Computed values

Compound; Symmetry; Case; Functional; Remark; Result
rhombohedral ZnCrTi(PO₄)₃; R3c, No. 161; -; r2SCAN+U and HSE06; -; "k²_max (thickness-shear mode) 0.1 %; maximum effective transverse piezoelectric coefficient e31,f 0.10 C/m2; maximum piezoelectric energy-harvesting figure of merit (FOM) 0.1 GPa"
monoclinic Zn₃Al; C2/m, No. 12; (010)-plane biaxial strain: +2%; r2SCAN-L; doubtful; "average band velocity magnitude at EF 13.11 10⁵ m/s; E(ε) − E(0) 5.396 meV per atom"
cubic Ca₆In₂O; Fm3̄m, No. 225; -; r2SCAN; -; "small-sphere absorption in water over the 400–700 nm range 27 μm²/μm³; small-sphere absorption in water over the 700–1350 nm range 4.8 μm²/μm³"
rhombohedral SnNb₂O₆; R3, No. 146; holes; r2SCAN + spin-orbit coupling; -; "Seebeck coefficient at 900 K and a carrier concentration of 1e+18 cm⁻³ 761 μV/K; Seebeck coefficient at 900 K and a carrier concentration of 1e+19 cm⁻³ 562 μV/K; Seebeck coefficient at 900 K and a carrier concentration of 1e+20 cm⁻³ 362 μV/K; Seebeck coefficient at 900 K and a carrier concentration of 1e+21 cm⁻³ 152 μV/K"
manganocolumbite (MnNb₂O₆); -; -; r2SCAN; -; "maximum local magnetic moment 4.11 μB; net magnetization 0.00 T; energetic preference for ferromagnetism over the lowest-lying alternative ordering -3 meV per magnetic atom"
beta-SiB₃; -; -; r2SCAN + spin-orbit coupling; -; intrinsic Seebeck coefficient at 900 K with DOS scattering -252 μV/K
tetragonal AlAm₂TaO₆; I4/m, No. 87; -; r2SCAN; -; Am-projected spin moment magnitude from a calculation with spin-orbit coupling 6.04 μB
Ag2In2TeS3; C2; -; derived from AMSET without the carriers' screening of phonons (r2SCAN's bands fitted to HSE06's, with spin-orbit coupling), and from the phonons' Boltzmann equation (r2SCAN); -; peak p-type ZT at 600 K with the lattice thermal conductivity scaled from 300 K 0.62
SrMgPd2Zn; I-4m2; -; PET-MAD-S 1.6 (machine-learned potential); -; min. optical phonon freq. at Γ (imag. as negative) 94.19 cm⁻¹
rhombohedral Li(O₂)₄; R3̄m, No. 166; -; r2SCAN+rVV10; -; "solar absorptance of an opaque sample 73 %; visible light transmittance of a 10 nm film 93 %; width of the hyperbolic region 0.48 eV; interband ε2 averaged over 800–2500 nm 5.2"
cubic KOs₂O₆; Fd3̄m, No. 227; -; vdW-DF2; -; spin moment at the Os site 0.00 μB
monoclinic Ag₂HgSnSe₃S; Cm, No. 8; (110) facet, terminated by half a layer of Hg over Se, from the bulk band edges; HSE06; -; surface EA 5.08 eV